First-principles data

We ran r²SCAN, for the best-conducting or the mean polarisation on the yttrium platinum germanide YPtGe (space group Pnma, No. 62) (remark: above a zero of ε1 at 1.71 eV that is too damped to count) and found that its ħω_p of the lowest plasmon (most conductive polarisation or polarisation average) is 15.94 eV. We ran r2SCAN on NbBrCl3 (space group C2/m, No. 12) and found that its Eg (r2SCAN, no SOC) is 1.22 eV. When IrSbTe (space group P213, No. 198) is calculated with r2SCAN, the bulk/shear modulus ratio is 1.51, the speed of longitudinal sound waves is 4.80 km/s, the transverse sound velocity is 2.85 km/s, the Debye velocity is 3.15 km/s, the Debye temperature θD is 333 K and the amorphous limit of the lattice thermal conductivity is 0.74 W/m-K. When Sc3ON2 (space group Immm) is calculated with r2SCAN, the dip position in the reflection spectrum is 530 nm and the reflectance R(λ_dip) is 1 %. We ran HSE06 on the (100) surface of Ti4NiGe3 (space group I4/mcm) (9.7 Å film) (remark: doubtful) and found that its WF is 3.8 eV. We ran HSE06 on the potassium lead chloride K2PbCl4 (space group C2/m, No. 12) (-1.6% biaxial strain in the (001) plane) and found that its calculated electronic band gap is 4.5 eV. We ran HSEsol on the (11-20) surface plane of Ru-Cu-Zn compound RuCuZn2 (space group R-3m, No. 166) (13.4 Å film) and found that its calculated electronic band gap is 0.0 eV. When olivine-type Mn2SiS4 is calculated with hybrid HSE06, Reuss's bound at 300 K, the Reuss bulk modulus BR at 300 K (HSE06) is 56.0 GPa. When the potassium tantalum fluoride KTaF6 (space group R-3, No. 148) is calculated with r2SCAN, the a-axis lattice constant is 6.435 angstrom, the length of lattice vector c is 15.77 angstrom, the ρ_calc is 2.943 g/cm3, the nearest-neighbor distance averaged over all atoms is 1.999 angstrom and the minimum nearest-neighbour distance for Ta is 1.907 angstrom. We ran rVV10 on Ge2NiCl6 (space group P-3, No. 147) and found that its bulk elastic modulus is 20 GPa. We ran HSEsol on Ag2Hg3Ga2S2Cl6 (space group P-1, No. 2) (remark: without LO-TO splitting) and found that its top zone-centre optical mode is 386 cm⁻¹. When the potassium chromium hafnium sulfide KCrHfS4 (space group P2/m, No. 10) is calculated with r2SCAN, the calculated electronic band gap is 1.7 eV.